{"formula": "defect chalcopyrite HgAl₂S₄", "xc": "HSE06", "calculated direct gap Eg^dir [eV]": 3.24}
{"formula": "tetragonal DyBiOS₂", "sg": "P4/nmm, no. 129", "xc": "r²SCAN, an upper bound", "energy gain from the polar distortion [meV atom⁻¹]": 0.0, "barrier height ΔE for switching the polarization from +P to −P [meV atom⁻¹]": 0.0}
{"formula": "rhombohedral Cs₃AsCl₆", "sg": "R3̄c, no. 167", "xc": "r²SCAN+rVV10", "calculated density [g/cm3]": 3.12, "energy relative to the most stable decomposition products [meV atom⁻¹]": 48, "cohesive energy of the solid [eV/atom]": 3.11}
{"formula": "In2Bi", "sg": "P63/mmc", "xc": "r²SCAN+rVV10", "calculated density [g/cm3]": 8.58, "cohesive energy of the solid [eV/atom]": 2.59, "electronic density of states at the Fermi level N(EF) [per eV per atom]": 0.42}